DFT results

Task: estimate the PBE0 result for Ag2MoO4 in Fd-3m, no. 227.
Answer: unit-cell volume (56 atoms) 825.4 Å³

Q: What does PBEsol give for Ni5Ge in C2/m, no. 12?
A: The unit cell volume is 257.9 Å³, the number of atoms in the cell is 24 and the volume per atom is 10.75 Å³.

Task: estimate the PET-MAD-S 1.6 (machine-learned potential) result for IrRhCuSi in F-43m, no. 216.
Answer: unit cell volume 201.6 Å³ and number of atoms in the cell 16

Task: estimate the r2SCAN result for CaCu2SiS4 in I-42m, no. 121.
Answer: unit cell volume (Z = 2) 313.3 Å³